Within PET-OMat-S (machine-learned potential), hexagonal ZnZr3 in P-6m2, hexagonal is found to have a frequency of the lowest Γ-point optical mode (negative values denote imaginary frequencies) of 56.43 1/cm.
Within optPBE-vdW, SiCl3 in R-3 (at 8 GPa) is found to have a frequency of the lowest Γ-point optical mode (negative values denote imaginary frequencies) of 66.47 1/cm.
orthorhombic TaTi3CN in Imm2, orthorhombic was studied in PET-OMAD-S (machine-learned potential), where its frequency of the lowest Γ-point optical mode (negative values denote imaginary frequencies) equals 181.2 1/cm.
Within LDA, cubic CdHe2SnF6 in Fm-3m, cubic is found to have a frequency of the lowest Γ-point optical mode (negative values denote imaginary frequencies) of -57.35 1/cm.
Within r2SCAN, tetragonal CdCN2 in I-42d, tetragonal ((100) in-plane biaxial strain of -1.5%) is found to have a frequency of the lowest Γ-point optical mode (negative values denote imaginary frequencies) of 23.15 1/cm.
Within r2SCAN, rhombohedral Cu3TaS3Te in R3m, rhombohedral (shear strain of +1.12% between the [0001] and [1-100] directions) is found to have a frequency of the lowest Γ-point optical mode (negative values denote imaginary frequencies) of 79.27 1/cm.
Within SevenNet-l3i5 (machine-learned potential), Zr4CN3 in Amm2 is found to have a frequency of the lowest Γ-point optical mode (negative values denote imaginary frequencies) of 69.63 1/cm.
Within HSE12s, BaIrSiO6 in P312 is found to have a frequency of the lowest Γ-point optical mode (negative values denote imaginary frequencies) of 89.85 1/cm.